[r2SCAN] Tc3Pd in P63/mmc: unit-cell volume (8 atoms) = 114.2 Å³
[PBEsol] orthorhombic NbRuPdCu in Pmmm: unit-cell volume (Z = 1) = 56.08 Å³, volume per atom = 14.02 Å³
[PBE] cubic MgTe in F-43m: unit-cell volume = 275.9 Å³, number of formula units Z = 4, volume per atom = 34.49 Å³
[WC] BaSr2MgTe4 in P2/m: unit-cell volume = 281.2 Å³, number of formula units Z = 1
[PBEsol] tetragonal Sc5SiS4 in I4/m: unit-cell volume = 352.0 Å³, number of atoms in the cell = 20
[HSE06] MgGeO3 ilmenite: unit-cell volume (hexagonal axes) = 290.4 Å³, number of formula units Z = 6
[HSE06] RbTaO3 in R3m: unit-cell volume (hexagonal axes, 15 atoms) = 198.8 Å³
[LDA] orthorhombic GaAuO3 in Cmmm: unit-cell volume (20 atoms) = 224.9 Å³
[r2SCAN+rVV10] trigonal Si2C8PO4(PO4) in P3: unit-cell volume = 277.6 Å³, number of formula units Z = 1
[r2SCAN] Sr3Ni3Zn in Cmcm: unit-cell volume (Z = 4) = 633.9 Å³, volume per atom = 22.64 Å³
[PBEsol] monoclinic Zn2HfO4 in C2/m: unit-cell volume (14 atoms) = 177.9 Å³
[r2SCAN] tetragonal SrAuIn6 in P4/mmm: unit-cell volume (8 atoms) = 215.5 Å³, volume per atom = 26.94 Å³
[PBEsol] orthorhombic TlHIBr in Ima2: unit-cell volume = 470.3 Å³, number of atoms in the cell = 16
[HSE06] cubic NiNb in Pm-3m: unit-cell volume (2 atoms) = 28.41 Å³
[r2SCAN] tetragonal AgCu2AsSe4 in P-42m (remark: doubtful: it relaxed to a cell whose proportions differ from the given one's by over 8%): unit-cell volume = 173.9 Å³, number of formula units Z = 1, volume per atom = 21.73 Å³
[r2SCAN+rVV10] CaCrBr5Cl in P1: unit-cell volume = 221.2 Å³, number of formula units Z = 1
[PBE] paraelectric LiTaO3: unit-cell volume (hexagonal axes) = 326.5 Å³, number of formula units Z = 6
[r2SCAN+U] MgMnO(PO4) in Cc: unit-cell volume (Z = 4) = 349.1 Å³
[r2SCAN] hexagonal Hf3Pd2In3 in P-62m: unit-cell volume = 160.1 Å³, number of atoms in the cell = 8
[r2SCAN] cubic CuSe in F-43m: unit-cell volume = 161.2 Å³, number of atoms in the cell = 8
[r2SCAN+rVV10] CuSn3O4 in P4mm: unit-cell volume = 130.1 Å³, number of formula units Z = 1
[r2SCAN] orthorhombic Fe4Zn in Fmmm: unit-cell volume = 241.6 Å³, number of formula units Z = 4
[HSE06] tetragonal Ag2MgGeO4 in I-4: unit-cell volume (16 atoms) = 222.1 Å³, volume per atom = 13.88 Å³
[PBEsol+D3(BJ)] tetragonal Sr4ZnO5 in I4/mmm: unit-cell volume = 303.0 Å³, number of atoms in the cell = 20
[PBEsol] tetragonal CuInTe2 in I-42d: unit-cell volume = 471.0 Å³, number of atoms in the cell = 16
[PBEsol] monoclinic HfGe2SiO8 in Pm: unit-cell volume = 117.2 Å³, number of formula units Z = 1, volume per atom = 9.771 Å³
[PBE] L10 NiPt: unit-cell volume = 26.80 Å³, number of formula units Z = 1
[LDA] SrAlSiH in P3m1: unit-cell volume = 71.46 Å³, number of atoms in the cell = 4
[r2SCAN+U+rVV10] monoclinic VMoF8 in C2/m: unit-cell volume = 611.6 Å³, number of atoms in the cell = 40
[WC] BaSrAu4 in P6/mmm: unit-cell volume = 153.9 Å³, number of atoms in the cell = 6
[HSE06] trigonal AgPb4V3O12 in P-3: unit-cell volume (Z = 2) = 664.4 Å³, volume per atom = 16.61 Å³
[PBE] tetragonal RbCuScN2 in P-4m2: unit-cell volume (5 atoms) = 95.92 Å³, volume per atom = 19.18 Å³